Computed values

| crystal | space group | method | remark | result |
|---|---|---|---|---|
| CrRhGa | No. 156 | PBEsol | doubtful | conventional cell volume 78.86 Å³; number of formula units Z 2 |
| Fe13Sn3 | Pm-3m | r2SCAN | - | unit cell volume 213.6 Å³; number of atoms in the cell 16; volume per atom 13.35 Å³ |
| KRbZnSe2 | No. 46 | r2SCAN | - | unit-cell volume (20 atoms) 619.5 Å³ |
| thorium nitride fluoride | No. 166 | r2SCAN+D4 | - | unit cell volume (hexagonal axes) 280.8 Å³; number of formula units Z 6 |
| Mo4Ir | No. 87 | r2SCAN | - | volume of the conventional unit cell (Z = 2) 154.0 Å³; volume per atom 15.40 Å³ |
| YZnAsO | P4/nmm | HSE06 | - | unit-cell volume (8 atoms) 138.5 Å³; volume per atom 17.31 Å³ |
| VS2 | Pbcn | MACE-MPA-0 (machine-learned potential) | - | cell volume (12 atoms) 196.6 Å³ |
| Ca2Sn3O8 | C2/m | r2SCAN | - | unit cell volume (26 atoms) 326.6 Å³ |